DFT-r2SCAN predicts that K2O (P42/mnm) has a volume of the conventional unit cell (Z = 2) of 154.4 Å³.
PET-OMat-S (machine-learned potential) predicts that CrRh2Pt3 (Cm) has a unit cell volume of 174.0 Å³ and a number of formula units Z of 2.
AM05 predicts that alpha-Sn (Fd-3m) has a volume of the conventional unit cell (8 atoms) of 281.9 Å³ and a volume per atom of 35.23 Å³.
DFT-r2SCAN predicts that ordered AgGeSbSe2.5S0.5 (Pc) has a unit-cell volume of 610.3 Å³, a number of atoms in the cell of 24 and a volume per atom of 25.43 Å³.
vdW-DF3-opt2 predicts that Sc6Co3AsP2 (C2) has a volume of the conventional unit cell (Z = 2) of 395.0 Å³ and a volume per atom of 16.46 Å³.
DFT-r2SCAN predicts that BiAlO3 (R3m) has a unit cell volume (hexagonal axes, Z = 3) of 167.7 Å³ and a volume per atom of 11.18 Å³.
AM05 predicts that NbWHf2Ge8 (Pmmm) has a unit cell volume of 196.8 Å³ and a number of atoms in the cell of 12.
DFT-r2SCAN gives Y2CTe (R-3m) a volume of the conventional unit cell (hexagonal axes, Z = 3) of 268.9 Å³.
DFT-r2SCAN gives Au3IBr (Cmcm) a unit cell volume (40 atoms) of 1217 Å³.
r2SCAN+rVV10 predicts that orthorhombic BiSbSe3 has a unit cell volume of 561.2 Å³, a number of formula units Z of 4 and a volume per atom of 28.06 Å³.
SevenNet-0 (machine-learned potential) gives CaNiSi2 (R3m) a volume of the conventional unit cell (hexagonal axes, Z = 3) of 213.7 Å³.
PET-OMat-S (machine-learned potential) predicts that Li3Cu2SbO6 (C2/m) has a volume of the unit cell of 241.6 Å³ and a number of atoms in the cell of 24.